Calculated properties

## ScHf4N5 (#87)
r2SCAN meta-GGA results
√⟨u²⟩ per Cartesian component for Sc at 0 K: 0.038 Å
√⟨u²⟩ per Cartesian component for Hf at 0 K: 0.027 Å
√⟨u²⟩ per Cartesian component for N at 0 K: 0.050 Å